Task: estimate the r²SCAN+rVV10 result for LaPS4 (P21/m, #11).
Answer: formation energy -1.26 eV per atom

Q: What does r2SCAN meta-GGA give for Ca2MgNi3As4 (calcium magnesium nickel arsenide) (P-4m2, #115)?
A: The field gradient Vzz (Ca) is 0.82 ×10²¹ V/m², the field gradient's asymmetry (Ca) is 0.19, the quadrupole coupling size (Ca) is 0.807 MHz, the highest NQR line (Ca) is 0.172 MHz and the field gradient Vzz (Mg) is -0.02 ×10²¹ V/m².

Task: estimate the HSE06 hybrid DFT result for Na2YAcSe4 (sodium yttrium actinium selenide) (P2/m, #10).
Answer: calculated least direct gap 2.90 eV, calculated band gap with spin-orbit coupling 2.71 eV and calculated least direct gap with spin-orbit coupling 2.74 eV

Task: estimate the r2SCAN meta-GGA result for Na2MgP2O7 (R32).
Answer: energy above hull 85 meV/atom, cohesive energy 5.06 eV/atom and density 2.53 g/cm³